Simulation summary

DFT (r2SCAN) run on SrZrB₂S₆ in R3̄, rhombohedral finished: ρ = 2.88 g/cm³, E_compound − E_competing phases = 97 meV/atom, crystal binding energy relative to isolated atoms = 4.97 eV/atom
hybrid DFT (HSE06) run on Ti6Si2As in P-62m (remark: doubtful: it includes the strain energy of another functional's geometry) finished: ΔH_f = -0.84 eV/atom